LiSbF6 (R-3) was studied in r2SCAN, where its electron–LO-phonon coupling constant α_e equals 4.50, its electron-polaron binding energy E_b equals 273 meV, its e⁻ polaron eff. mass equals 3.1 mₑ and its ⟨ħω_LO⟩ equals 57 meV. orthorhombic CsLiLa2Se4 (#63) was studied in r2SCAN+rVV10, where its m_e* (DOS) equals 0.84 mₑ, its conduction band effective density of states N_c at 300 K equals 1.9e+19 per cm³, its energy of the next conduction band above the lowest one equals 0.00 eV, its hole effective mass equals 1.5 mₑ, its valence band DOS mass equals 2.7 mₑ and its effective density of states at the valence band edge at 300 K equals 1.1e+20 per cm³. Within r2SCAN, trigonal KBaScF6 (#163) is found to have a F 2p orbital occupancy per atom of 5.7 and a VBM-referenced center of mass of the occupied F 2p partial DOS of -0.90 eV. rhombohedral RbInI4 (#161) was studied in r2SCAN shifted to the HSE06 gap + SOC, where its direct-transition absorption onset at α = 1 × 10⁴ cm⁻¹ equals 3.22 eV, its calculated energy difference ΔE (absorption onset minus band gap) equals 0.02 eV, its direct-transition absorption onset at α = 10 × 10⁴ cm⁻¹ equals 3.51 eV, its linear absorption coefficient (direct transitions, 589 nm) equals 0.00 per μm and its η_max of an ideal 0.5 μm thick solar cell (direct transitions only) equals 2.6 %. Within r2SCAN+rVV10 with HSE06 band edges, the cubic PbSe(100)/tetragonal GeO2(100) heterojunction is found to have a VBO (film − the substrate) of 4.10 eV. Within r2SCAN+rVV10, C24H30Co2N4O16 (P-1) is found to have a formation energy per atom of -0.5 eV/atom. Within r2SCAN, La2NiPt3Al4 (P-4m2) is found to have a La 5d orbital occupancy per atom of 2.1, a barycentre of the filled part of the La 5d band referenced to the Fermi energy of -2.64 eV, a La 4f orbital occupancy per atom of 0.2, a barycentre of the filled part of the La 4f band referenced to the Fermi energy of -2.09 eV, a Ni 3d orbital occupancy per atom of 8.9 and a barycentre of the filled part of the Ni 3d band referenced to the Fermi energy of -1.80 eV. Conduction electrons in orthorhombic CsTaB2O6 (#31) was studied in r2SCAN + SOC, where its thermopower S with 1e+18 carriers/cm³ at 900 K equals -664 μV/K, its thermopower S with 1e+19 carriers/cm³ at 900 K equals -466 μV/K, its thermopower S with 1e+20 carriers/cm³ at 900 K equals -275 μV/K and its thermopower S with 1e+21 carriers/cm³ at 900 K equals -108 μV/K. Within r2SCAN+rVV10 with HSE06 band edges, tin on the selenium site in monoclinic SnSiSe3 (#14) (Wyck. 4e, frac. coords [0.51, 0.72, 0.81]) is found to have an unpaired electron count at charge +1 of 1, an unpaired electron count at charge 0 of 0.00, an unpaired electron count at charge -1 of 1 and an unpaired electron count at charge -2 of 0.00. Within r2SCAN+rVV10, orthorhombic Ac3SiSe2 (#71) is found to have a real part ε_1 of the complex permittivity for 633 nm light of 4.0 and a dielectric loss factor ε″ at 633 nm wavelength of 5.1. Holes in Li2TiSiO5 (P4/nmm) was studied in HSE06 + SOC, where its largest ratio of power factor to scattering time at 300 K equals 5.5 ×10¹⁰ W/(m K² s), its largest ratio of power factor to scattering time at 600 K equals 16 ×10¹⁰ W/(m K² s) and its largest ratio of power factor to scattering time at 900 K equals 30 ×10¹⁰ W/(m K² s). Within r2SCAN+rVV10, C8H13NO2 (P21) is found to have a m_e* (DOS) of 4.7 mₑ, a conduction band effective density of states N_c at 300 K of 2.6e+20 per cm³, an energy of the next conduction band above the lowest one of 0.00 eV, a hole effective mass of 11 mₑ, a valence band DOS mass of 8.2 mₑ and an effective density of states at the valence band edge at 300 K of 5.8e+20 per cm³.